Ag2SnSe2S (Cmc21), neutral Ag vacancy, Ag-rich / r2SCAN+rVV10 / unrelaxed formation energy: 0.96 eV
bismuth ruthenate pyrochlore, neutral point defect V_Bi, under bismuth-rich conditions / r²SCAN (remark: Another defect let the crystal relax to a form that is 3 meV per atom lower, so the crystal may be unstable, though in a metal so small a gain may come from the sampling of k-points) / unrelaxed formation energy: 3.25 eV / change of net moment: 0.8 μB
half-Heusler ScPdBi (F-43m, cubic), neutral point defect V_Bi, under bismuth-rich conditions / r²SCAN (remark: ends as Pd on Bi's site beside a vacancy of Pd) / unrelaxed formation energy: 4.19 eV / change of net moment: 1.1 μB
Sn2P2S6 (tin thiohypodiphosphate) (Pc, monoclinic), neutral point defect V_S, 2a position, fractional coordinates 0.56, 0.23, 0.96, sulfur-rich environment / r²SCAN / unrelaxed formation energy: 1.49 eV / change of net moment: 0.0 μB
TaFeGe (Pnma, orthorhombic), neutral point defect V_Ge, under germanium-rich conditions / r²SCAN / unrelaxed formation energy: 3.10 eV
ordered Ga0.5Al0.5P (R3m, rhombohedral), neutral point defect V_Ga, under gallium-rich conditions / r²SCAN / unrelaxed formation energy: 4.97 eV / change of net moment: 3 μB
HoFe4Al8 (I4/mmm, tetragonal), neutral point defect V_Fe, under iron-rich conditions / r²SCAN / unrelaxed formation energy: 2.01 eV / change of net moment without 4f moments: -1.4 μB
Ti5C4N (Immm, orthorhombic), neutral point defect V_Ti, Ti-rich chemical potentials, position 4i, (x, y, z) = (0, 0, 0.4) / r²SCAN / unrelaxed formation energy: 8.14 eV / change of net moment: 0.0 μB
R-Nb2O5 (C2/m), neutral O vacancy, site 4i at 0.15 0 0.51, O-rich / r²SCAN / unrelaxed formation energy: 6.50 eV
Sc6TeO12 (R-3, rhombohedral), neutral point defect V_Sc, under scandium-rich conditions / r²SCAN / unrelaxed formation energy: 15.62 eV / change of net moment: 1 μB
ZrVGe (I4/mmm, tetragonal), neutral point defect Vac_V, under vanadium-rich conditions / r²SCAN / unrelaxed formation energy: 2.48 eV / change of net moment: 2.3 μB
diopside (calcium magnesium metasilicate), neutral point defect V_O, 8f position, fractional coordinates 0.14, 0.25, 0.68, oxygen-rich environment / r²SCAN / unrelaxed formation energy: 6.35 eV / change of net moment: 0.0 μB